| formula | symmetry | method | result |
|---|---|---|---|
| CoMoTi4 | Cmmm, #65 | r2SCAN | unit-cell volume 187.4 Å³; number of atoms in the cell 12; volume per atom 15.62 Å³ |
| AlSnV6 | P3, #143 | r2SCAN+D3(BJ)-ATM | volume of the conventional unit cell 342.0 Å³; number of formula units Z 3 |
| HfN3TiV | Imm2, #44 | PBEsol | unit cell volume (Z = 2) 118.0 Å³ |
| PtCoO2 | R-3m | PBEsol | cell volume V (hexagonal axes, 12 atoms) 121.0 Å³; volume per atom 10.09 Å³ |
| ScNi2Si2 | I4/mmm | SevenNet-0 (machine-learned potential) | cell volume (10 atoms) 139.3 Å³ |
| Ga2Y | P6/mmm, #191 | r2SCAN+D3 | cell volume (3 atoms) 61.41 Å³ |
| B2 MgRh | - | SevenNet-l3i5 (machine-learned potential) | unit cell volume (2 atoms) 30.58 Å³ |
| Al4InP4Sb | Cm, #8 | r2SCAN | cell volume V 461.6 Å³; number of atoms in the cell 20 |
| Br6CdInTl | P312, #149 | MACE-MPA-0 (machine-learned potential) | volume of the conventional unit cell (9 atoms) 334.7 Å³ |
| GeHfO4 | C2/m, #12 | SevenNet-0 (machine-learned potential) | conventional cell volume 314.5 Å³; number of formula units Z 4; volume per atom 13.10 Å³ |
| antifluorite BBe2 | Fm-3m, #225 | PBE | unit cell volume (Z = 4) 95.40 Å³ |
| Hg2SSe | Pmc2_1, #26 | PET-OMat-S+D3(BJ) (machine-learned potential) | volume of the unit cell (8 atoms) 221.8 Å³ |
| AsB2Ga2N3 | P-6m2, #187 | LDA | conventional cell volume (8 atoms) 108.0 Å³ |
| AsKNaO6Ta | F-43m, #216 | PBE | volume of the unit cell (40 atoms) 458.1 Å³; volume per atom 11.45 Å³ |
| Ge2MgRhSr | I-4m2, #119 | r2SCAN | volume of the unit cell (Z = 2) 203.1 Å³ |
| pseudobrookite MgO5Ti2 | - | MACE-MPA-0 (machine-learned potential) | unit-cell volume 374.9 Å³; number of atoms in the cell 32 |
| Heusler Au2InY | - | PET-OMAD-S (machine-learned potential) | cell volume 325.8 Å³; number of formula units Z 4 |
| Cs2F6HgSi | Fm-3m, #225 | r2SCAN | unit-cell volume (Z = 4) 816.0 Å³ |
| Pt | Fm-3m | AM05 | unit cell volume (4 atoms) 59.84 Å³; volume per atom 14.96 Å³ |
| F6INa | R-3, #148 | r2SCAN | unit cell volume (hexagonal axes, 24 atoms) 336.6 Å³; volume per atom 14.03 Å³ |
| CaF8Zn3 | Cm, #8 | r2SCAN | unit cell volume (24 atoms) 313.9 Å³ |
| In2Mg3O8Si | Cm, #8 | SevenNet-0 (machine-learned potential) | conventional cell volume (Z = 2) 329.6 Å³ |
| Au3Ga5La2 | P4mm, #99 | r2SCAN | volume of the conventional unit cell (10 atoms) 206.8 Å³ |
| PbHf2GeO8 | I-42m | r2SCAN | cell volume 270.5 Å³; number of formula units Z 2 |